First-principles data

Crystal & Symmetry & Functional & Result \\
\hline
scheelite yttrium lithium fluoride & - & r2SCAN0 & cell volume V (Z = 4) 281.5 Å³; volume per atom 11.73 Å³ \\
InTlBr$_{2}$ & Amm2 & r²SCAN & conventional cell volume 268.1 Å³; number of formula units Z 2 \\
PtRh$_{2}$MgB & P4/mmm & r²SCAN & cell volume V (Z = 1) 68.85 Å³ \\
In$_{4}$CuAg & I422 & PBEsol & volume of the unit cell 243.7 Å³; number of formula units Z 2 \\
LiAsF$_{4}$ & C2 & r²SCAN & cell volume 187.4 Å³; number of atoms in the cell 12; volume per atom 15.62 Å³ \\
Ag$_{3}$CsS$_{2}$ & P6$_{3}$/mmc & HSEsol & conventional cell volume 415.4 Å³; number of formula units Z 2 \\
Cu$_{2}$Ag$_{2}$PCl & P4mm & LDA & unit-cell volume 94.54 Å³; number of atoms in the cell 6 \\
Ti$_{2}$SrPbO$_{6}$ & P4/mmm & CHGNet 0.3.0 (machine-learned potential) & cell volume (10 atoms) 124.1 Å³; volume per atom 12.41 Å³ \\
Al$_{3}$AgIr$_{2}$Zr$_{3}$ & P$\bar{6}$2m & r²SCAN & volume of the conventional unit cell 159.5 Å³; number of formula units Z 1 \\
Ag2Cu3Al2 & C2/m & PBEsol & unit cell volume 192.4 Å³; number of formula units Z 2 \\
B20 ruthenium monosilicide & - & r²SCAN & unit cell volume (8 atoms) 104.4 Å³ \\
PbSnGa$_{2}$Sr$_{3}$ & Imm2 & PBEsol & volume of the unit cell (14 atoms) 426.4 Å³ \\